{"formula": "Y3S4", "sg": "I4/mmm, No. 139", "xc": "r2SCAN", "colour CIELAB (L*)": 42, "colour CIELAB (a*)": -1, "colour CIELAB (b*)": -11, "colour CIELAB (C*)": 11}
{"formula": "ordered Ba0.5Sr1.5Ge", "sg": "Pmc21, No. 26", "case": "mobile holes (h⁺)", "xc": "HSE06 + SOC", "highest power factor over relaxation time (300 K) [×10¹⁰ W/(m K² s)]": 4.6}
{"formula": "Ga4CuBa2Ge3", "sg": "P-4m2, No. 115", "xc": "r2SCAN", "permittivity at 633 nm (ε1)": -1.8, "permittivity at 633 nm (ε2)": 21}
{"formula": "ilmenite-type TiCoO3", "case": "at T = 600 K", "xc": "r2SCAN+U", "lattice thermal conductivity within one 100 nm grain (a) [W/(m K)]": 3.9, "lattice thermal conductivity within one 100 nm grain (b) [W/(m K)]": 3.9, "lattice thermal conductivity within one 100 nm grain (c) [W/(m K)]": 3.6}
{"formula": "La2SbS5Br", "sg": "Pnma, No. 62", "xc": "r2SCAN", "density [g/cm³]": 4.77}
{"formula": "langasite-type SnGa5La3O14", "case": "interstitial H (H(i)), defect formation energy minimized over growth conditions", "xc": "r2SCAN with HSE06 band edges", "remark": "By its imaginary polar vibration the perfect crystal would distort at 0 K, and these numbers are for the undistorted form", "formation energy with Fermi level in mid gap [eV]": 0.39}
{"formula": "P42/mnm ZnF2(101) on a C2/c Nb2O5(100) substrate", "xc": "r2SCAN+rVV10", "work of separation [J/m²]": 1.99, "shortest distance across [Å]": 2.00, "interface dipole [eV]": 0.00537}
{"formula": "AuAg3Ba4", "sg": "Pm, No. 6", "xc": "r2SCAN", "mean Bader charge (Ba) [e]": 1.12, "mean Bader charge (Ag) [e]": -1.04, "mean Bader charge (Au) [e]": -1.34}
{"formula": "HgCu2SiSe4", "sg": "I-42m, No. 121", "case": "electrons in the conduction band", "xc": "HSE06 + SOC", "highest power factor over relaxation time (300 K) [×10¹⁰ W/(m K² s)]": 2.9, "highest power factor over relaxation time (600 K) [×10¹⁰ W/(m K² s)]": 10, "highest power factor over relaxation time (900 K) [×10¹⁰ W/(m K² s)]": 21}
{"formula": "Ca3Al2Ge2", "sg": "Immm", "xc": "r2SCAN", "superconducting temperature at other mu star (0.10) [K]": 0.00, "superconducting temperature at other mu star (0.16) [K]": 0.00}
{"formula": "MgV4Se8", "sg": "C2/m", "xc": "HSE06", "calculated least direct gap [eV]": 0.29}
{"formula": "ZrBaP", "sg": "P4/nmm, No. 129", "xc": "r2SCAN+rVV10", "states at the Fermi level per eV per atom of its element (Ba 5d)": 0.36, "states at the Fermi level per eV per atom of its element (Zr 4d)": 0.84, "states at the Fermi level per eV per atom of its element (P 3p)": 0.065}
{"formula": "Pbam Bi2Al4O9(100) on I-42d CdSnP2(110)", "xc": "r2SCAN+rVV10", "work of separation [J/m²]": 0.68, "shortest distance across [Å]": 1.65, "interface dipole [eV]": -1.27}
{"formula": "Mg6S5Se", "sg": "C222, No. 21", "xc": "PBEsol", "volume [Å³ per atom]": 23.1}
{"formula": "BiY2Tl3Se6", "sg": "C2/m, No. 12", "xc": "r2SCAN+rVV10", "electron density of states mass [m_e]": 0.34, "effective density of conduction states at 300 K [per cm³]": 5e+18, "distance to the next conduction band [eV]": 0.74, "hole mass [m_e]": 0.37, "hole density of states mass [m_e]": 0.38, "effective density of valence states at 300 K [per cm³]": 6e+18}
{"formula": "melt-quenched amorphous Sn17.4Zn11.1Zr8.5O63", "xc": "r2SCAN+rVV10", "remark": "a learned potential made the glass", "harmonic heat capacity (100 K) [J/(g K)]": 0.177, "harmonic heat capacity (150 K) [J/(g K)]": 0.265, "harmonic heat capacity (200 K) [J/(g K)]": 0.333, "harmonic heat capacity (250 K) [J/(g K)]": 0.383, "harmonic heat capacity (300 K) [J/(g K)]": 0.419, "harmonic heat capacity (400 K) [J/(g K)]": 0.464}